formula  symmetry  functional  result
rhombohedral Cd2MnDy4Li  R-3m, no. 166  SevenNet-l3i5 (machine-learned potential)  unit cell volume (hexagonal axes, 24 atoms) 612.2 Å³
Cu3Au-type SnPd3  -  optB88-vdW  unit cell volume (4 atoms) 65.84 Å³
tetragonal Ga4Ir3Rh  P4/mmm, no. 123  DFT (r2SCAN)  unit-cell volume 110.2 Å³; number of formula units Z 1; volume per atom 13.78 Å³
Ra2PdAmO6  Fm-3m  DFT (r2SCAN)  unit-cell volume 604.8 Å³; number of atoms in the cell 40
tetragonal SnHgCuAgTe4  I-4, no. 82  BEEF-vdW  cell volume 546.1 Å³; number of atoms in the cell 16
Al3Ga2As5  Imm2  PBE0  unit cell volume 458.0 Å³; number of formula units Z 2
orthorhombic arsenic telluride  Cmc2_1, no. 36  r2SCAN+D4  unit cell volume 710.2 Å³; number of atoms in the cell 20; volume per atom 35.51 Å³
monoclinic TiSr3O5  C2, no. 5  DFT (r2SCAN)  unit cell volume 524.5 Å³; number of atoms in the cell 36
monoclinic NpDy2Tl2S6  C2/m, no. 12  r2SCAN+rVV10  unit cell volume 612.3 Å³; number of atoms in the cell 22; volume per atom 27.83 Å³
Ta2C  P-31m  DFT (r2SCAN)  unit cell volume (Z = 3) 124.1 Å³
trigonal MoWN2  P3m1, no. 156  DFT (PBEsol)  conventional cell volume 79.44 Å³; number of formula units Z 2
cubic molybdenum mononitride  F-43m, no. 216  DFT (PBEsol)  volume of the unit cell (8 atoms) 97.20 Å³
tetragonal MnSr2S2F2  P-4m2, no. 115  DFT (r2SCAN)  unit-cell volume 136.8 Å³; number of formula units Z 1
AgGaSeS  Pc  DFT (PBEsol)  volume of the unit cell 361.3 Å³; number of formula units Z 4; volume per atom 22.58 Å³
tetragonal Cd2Zr5Th  P4/mmm, no. 123  r2SCAN+rVV10  cell volume 183.4 Å³; number of atoms in the cell 8
trigonal Al3Ga2InAs6  P3m1, no. 156  optB88-vdW  unit-cell volume (12 atoms) 297.1 Å³